First-principles data

Formula, Space group, Theory, Result
monoclinic CaMg5ZnCu, "C2/c, No. 15", MACE-MPA-0 (machine-learned potential), cell volume (32 atoms) 723.7 Å³
trigonal FeCr2S4, "P-3m1, No. 164", r2SCAN, cell volume 244.3 Å³; number of atoms in the cell 14
Ag3SbTe4, I-42m, r2SCAN, cell volume 531.5 Å³; number of atoms in the cell 16; volume per atom 33.22 Å³
tetragonal TaGe2, "I4/mmm, No. 139", r2SCAN, cell volume 96.54 Å³; number of atoms in the cell 6
monoclinic Ga2B2N2SbAs, "Cm, No. 8", MS0, cell volume 223.0 Å³; number of formula units Z 2
hexagonal ThAl2, "P6/mmm, No. 191", LDA, cell volume 67.05 Å³; number of formula units Z 1
tetragonal Fe2Co3Pt3, "P-4m2, No. 115", EAM (force field), cell volume 98.91 Å³; number of atoms in the cell 8; volume per atom 12.36 Å³
orthorhombic Cu2ZnSnSe2S2, "Fmm2, No. 42", r2SCAN+rVV10, cell volume (32 atoms) 675.5 Å³; volume per atom 21.11 Å³
AlGa5N6, P31m, PBE, cell volume (Z = 1) 138.8 Å³
rhombohedral Sr4VO6, "R-3c, No. 167", PBE+U, cell volume (hexagonal axes) 995.3 Å³; number of formula units Z 6
rhombohedral Cu3CdHfO6, "R3m, No. 160", MACE-MPA-0 (machine-learned potential), "cell volume (hexagonal axes, 33 atoms) 430.7 Å³"
orthorhombic Fe2Co3Ni3, "Pmmm, No. 47", PET-OMat-S (machine-learned potential), cell volume 87.95 Å³; number of atoms in the cell 8
Sn3PbSe3S, P4/mmm, r2SCAN, cell volume (Z = 1) 216.9 Å³; volume per atom 27.12 Å³
Sr2GaSbO6, I4/m, PBEsol, cell volume 244.6 Å³; number of formula units Z 2; volume per atom 12.23 Å³
monoclinic KRuO3, "P2_1/m, No. 11", PBEsol, cell volume 140.3 Å³; number of formula units Z 2
tetragonal IrCu, "P4/mmm, No. 123", PBE, cell volume (Z = 1) 26.87 Å³; volume per atom 13.43 Å³